DFT results

| formula | symmetry | theory | mean plasma frequency [eV] |
|---|---|---|---|
| CsPt$_2$Bi$_2$ | #139 | r2SCAN+rVV10, from the Fermi surface | 4.38 |
| CsRuTa2Te3 | P21/m | r2SCAN, from the Fermi surface | 1.44 |
| Zn2SiAs3 | Imm2 | r2SCAN, from the Fermi surface | 3.35 |
| Y$_3$Ni$_6$Ge$_2$ | #229 | r2SCAN, from the Fermi surface | 1.34 |
| Sr$_2$Au$_2$Sn | #127 | r2SCAN+rVV10, from the Fermi surface | 4.43 |
| CaZnSi | #194 | r2SCAN, from the Fermi surface | 1.54 |
| Sr$_3$Rh$_2$ | #148 | r2SCAN, from the Fermi surface | 1.52 |